First-principles data

SiZrCN (P4/mmm); AM05; unit-cell volume (4 atoms): 43.86 Å³
monoclinic GeSi3O8 (P2/m, no. 10); PET-OMat-S (machine-learned potential); cell volume V: 101.4 Å³; number of formula units Z: 1
Rb2Li2Cd2Se3S (C2); PET-MAD-S 1.6 (machine-learned potential); cell volume: 529.4 Å³; number of formula units Z: 2
tetragonal Y3AsTe2 (I4/mmm, no. 139); r²SCAN+rVV10; unit-cell volume: 330.2 Å³; number of formula units Z: 2; volume per atom: 27.52 Å³
monoclinic ordered BeSiAs0.5P1.5 (C2, no. 5); r²SCANh; unit cell volume: 274.2 Å³; number of atoms in the cell: 16; volume per atom: 17.14 Å³
tetragonal InSc2YAs (P4/mmm, no. 123); DFT (PBEsol); volume of the unit cell (Z = 1): 130.5 Å³; volume per atom: 26.10 Å³
monoclinic Li2Si6O13 (Cc, no. 9); r²SCAN+rVV10; unit cell volume: 1136 Å³; number of formula units Z: 4
NiAs-type CoS (P63/mmc); r2SCAN meta-GGA; unit cell volume (4 atoms): 52.60 Å³
tetragonal TiHfSi2O8 (I-4m2, no. 119); DFT (PBE); volume of the unit cell: 252.1 Å³; number of formula units Z: 2
tetragonal AgCu2Zn (P4/mmm, no. 123); HSE12s; unit cell volume: 56.67 Å³; number of formula units Z: 1
LaH2I (P-3m1); PBEsol+D3; cell volume V (Z = 2): 157.0 Å³
tetragonal InSc2YN (P4/mmm, no. 123); r2SCAN meta-GGA; cell volume (5 atoms): 96.64 Å³